First-principles data

- orthorhombic SbPS4 (C222_1, orthorhombic): r2SCAN+rVV10 E_above_hull 83 meV per atom, cohesive energy Ec 3.34 eV per atom, ρ 3.04 g/cc, formation enthalpy with spin-orbit coupling -0.231 eV per atom